Calculated properties

DFT-r2SCAN predicts that Y<sub>5</sub>ScSb<sub>6</sub> in C2/m has a shortest distance from Sc to its first shell of neighbours of 3.010 Å and a longest distance from Sc to its first shell of neighbours of 3.018 Å. DFT-r2SCAN gives Ba<sub>3</sub>Sc<sub>2</sub>Bi<sub>4</sub> in C2/m a shortest distance from Sc to its first shell of neighbours of 2.803 Å and a longest distance from Sc to its first shell of neighbours of 3.013 Å.